Calculated properties

[r²SCAN+U+rVV10, averaged at 300 K] VMnTl2Br6 [P2_1/c]: avg. m_h* = 6.22 m_0
[PBEsol+DMFT at 600 K with a fixed double counting] CoY [R-3m], double counting: fixed, kelvin: 600: magnetic-ion contribution to the states at the poorer edge of the DMFT gap (0 if there is no gap or a wide band sets it) = 0.0 %
[DFT-r2SCAN] SrBr2O6 [Cc]: crystal density = 3.97 g/cm³, energy relative to competing phases = 98 meV/atom, cohesive energy per atom = 3.12 eV/atom
[r²SCAN+rVV10] WO2Br2 [Fmm2]: net magnetic moment μ = 0.00 μB per atom